Computed values

orthorhombic Co2Hf2SiGe3 (space group Amm2)
functional: r²SCAN+rVV10
unit cell volume: 242.7 Å³
number of formula units Z: 2

tetragonal AgSO4 (space group I-4)
functional: MACE-MPA-0 (machine-learned potential)
remark: doubtful: it relaxed to a cell whose proportions differ from the given one's by over 8%
unit cell volume (Z = 2): 189.1 Å³

orthorhombic CrSi (space group P212121)
functional: MACE-MPA-0 (machine-learned potential)
unit cell volume: 100.3 Å³
number of atoms in the cell: 8
volume per atom: 12.54 Å³

Sn3STe2 (space group P-3m1)
functional: SevenNet-l3i5 (machine-learned potential)
unit cell volume (6 atoms): 178.6 Å³
volume per atom: 29.77 Å³

Hf2SnS3Te3 (space group P3m1)
functional: r²SCAN+rVV10
unit cell volume (9 atoms): 240.9 Å³

orthorhombic AgZn5Au2La4 (space group Fmm2)
functional: HSE06
unit cell volume (48 atoms): 1136 Å³

tetragonal Al2Ru (space group I4/mmm)
functional: PBEsol
unit cell volume (6 atoms): 82.10 Å³

cubic FeRuHfGe (space group F-43m)
functional: rev-vdW-DF2
unit cell volume (Z = 4): 227.0 Å³

tetragonal ReTaSi4 (space group P4/mmm)
functional: r2SCAN
unit cell volume: 81.84 Å³
number of atoms in the cell: 6
volume per atom: 13.64 Å³

PbSi2Ge3 (space group Pmn21)
functional: PBE
unit cell volume (Z = 2): 302.5 Å³

α-AlH3
functional: rVV10
unit cell volume (hexagonal axes, Z = 6): 207.4 Å³

triclinic ordered BTe0.25Se0.75S (space group P1)
functional: HSE06+D3
unit cell volume: 307.1 Å³
number of atoms in the cell: 12

alpha-CsCl (space group Pm-3m)
functional: r2SCAN
unit cell volume (2 atoms): 70.96 Å³

tetragonal ordered Mg0.5Zn0.5S (space group P-4m2)
functional: PBEsol
unit cell volume: 83.37 Å³
number of atoms in the cell: 4

tetragonal BiO2 (space group I41/amd)
functional: r2SCAN
unit cell volume (12 atoms): 209.9 Å³
volume per atom: 17.49 Å³

hexagonal AuBa5Sb3 (space group P63/mcm)
functional: r2SCAN
unit cell volume (18 atoms): 711.5 Å³